First-principles data

| formula | space group | system | method | lowest obtained energy ΔE_min at 4.61 Å defect spacing and charge -1, measured from the closest-pair configuration [eV] | lowest obtained energy ΔE_min at 4.68 Å defect spacing and charge -1, measured from the closest-pair configuration [eV] |
|---|---|---|---|---|---|
| IGZO | P2/m | magnesium–lithium complex (Mg_Zn–Li_Zn), alloy in an ordered configuration | r²SCAN | 0.02 | 0.03 |